Simulation summary

Compound  Space group  Theory  Result
cubic Ti3Sb  -  r2SCAN meta-GGA  shear modulus 64 GPa; Young's modulus 164 GPa
Y2Rh5As2  P4/mmm  r2SCAN meta-GGA  shear modulus 65.7 GPa; Young's modulus 172 GPa; Poisson ratio 0.31; density 9.10 g/cm³; hydrostatic bulk modulus 149 GPa; universal anisotropy index 0.16
ScRu3Ga2  P-3m1  r2SCAN meta-GGA  shear modulus 86.7 GPa; Young's modulus 227 GPa; Poisson ratio 0.31; density 9.41 g/cm³; hydrostatic bulk modulus 198 GPa; universal anisotropy index 0.12
Li2CdSn  F-43m, #216  r2SCAN meta-GGA  shear modulus 27.5 GPa; Young's modulus 67.9 GPa; Poisson ratio 0.24; density 5.25 g/cm³; hydrostatic bulk modulus 42.8 GPa; universal anisotropy index 3.2